rock-salt LaTe in Fm-3m; HSE; computed band gap: 0.00 eV [experiment: band gap 0 eV (NaCl type, a metal, no gap)]
CaTa₂O₆ (calcium metatantalate) in P3̄1m, trigonal; PBE0; computed band gap: 6.68 eV [experiment: CaTa2O6 (phase not stated): band gap 4.0 eV]